IrCoAl2 (Fm-3m) was studied in PBEsol+DMFT, where its largest lasting magnetic moment of any d shell in the paramagnetic regime equals 0.246 μB, its maximum short-time (τ = 0) d-shell moment equals 1.353 μB and its effective mass enhancement equals 1.426.
tetragonal TiRhCu$_2$ (I4/mmm) (under uniaxial strain of -3% in the [100] direction) was studied in PBEsol+DMFT, where its largest lasting magnetic moment of any d shell in the paramagnetic regime equals 0.089 μB, its maximum short-time (τ = 0) d-shell moment equals 1.601 μB and its effective mass enhancement equals 1.104.
ε-Ni$_3$N (under uniaxial strain of -1% in the [11$\bar{2}$0] direction) was studied in PBEsol+DMFT, where its largest lasting magnetic moment of any d shell in the paramagnetic regime equals 0.099 μB, its maximum short-time (τ = 0) d-shell moment equals 1.073 μB and its effective mass enhancement equals 1.541.
cubic Sc$_3$CoAl$_4$ (Im$\bar{3}$m) was studied in PBEsol+DMFT, where its largest lasting magnetic moment of any d shell in the paramagnetic regime equals 1.100 μB, its maximum short-time (τ = 0) d-shell moment equals 1.649 μB and its effective mass enhancement equals 1.707.
tetragonal Pb$_2$FeTaO$_6$ (P4/mmm) ((110) plane strained biaxially by -2.4%) was studied in PBEsol+DMFT (remark: not the ground state), where its largest lasting magnetic moment of any d shell in the paramagnetic regime equals 4.634 μB and its maximum short-time (τ = 0) d-shell moment equals 4.667 μB.
Within PBEsol+DMFT, cubic TiC is found to have a largest lasting magnetic moment of any d shell in the paramagnetic regime of 0.031 μB, a maximum short-time (τ = 0) d-shell moment of 1.484 μB and an effective mass enhancement of 1.037.
tetragonal Bi$_2$CuO$_4$ (I4/mmm) was studied in PBEsol+DMFT, where its largest lasting magnetic moment of any d shell in the paramagnetic regime equals 0.296 μB, its maximum short-time (τ = 0) d-shell moment equals 0.808 μB and its effective mass enhancement equals 2.390.
cubic Pt$_3$Pd (Pm$\bar{3}$m) was studied in PBEsol+DMFT, where its largest lasting magnetic moment of any d shell in the paramagnetic regime equals 0.108 μB, its maximum short-time (τ = 0) d-shell moment equals 0.794 μB and its effective mass enhancement equals 1.055.
The (100) surface of IrRh2Co4 (C2/m) (4.2 Å film) was studied in PBEsol+DMFT, where its largest lasting magnetic moment of any d shell in the paramagnetic regime equals 1.383 μB, its maximum short-time (τ = 0) d-shell moment equals 1.825 μB and its effective mass enhancement equals 2.810.
NiPSe (Pmn21) was studied in PBEsol+DMFT, where its largest lasting magnetic moment of any d shell in the paramagnetic regime equals 0.109 μB, its maximum short-time (τ = 0) d-shell moment equals 1.056 μB and its effective mass enhancement equals 1.209.
Within PBEsol+DMFT, orthorhombic Co$_3$AgCu$_4$ (Pmm2) is found to have a largest lasting magnetic moment of any d shell in the paramagnetic regime of 1.050 μB, a maximum short-time (τ = 0) d-shell moment of 1.648 μB and an effective mass enhancement of 2.752.
Within PBEsol+DMFT, tetragonal Rb$_2$MoOBr$_5$ (I4mm) is found to have a largest lasting magnetic moment of any d shell in the paramagnetic regime of 0.939 μB and a maximum short-time (τ = 0) d-shell moment of 1.764 μB.